Ta$_2$FeF$_{12}$ (space group P$\bar{1}$) | r2SCAN+U+rVV10 | intralayer hole effective mass 30 m₀ | m$_h$* (DOS) 18 m₀ | valence band effective density of states N$_v$ at 300 K 1.9e+21 cm⁻³ | depth of the opposite-spin valence-band top below the VBM 2.08 eV